Calculated properties

[r2SCAN+U] Mg2FeIrO6 [R3]: CV at 50 K = 16 J/(mol K), CV at 100 K = 60 J/(mol K), CV at 200 K = 143 J/(mol K), CV at 298 K = 188 J/(mol K), CV at 600 K = 231 J/(mol K), CV at 1000 K = 242 J/(mol K)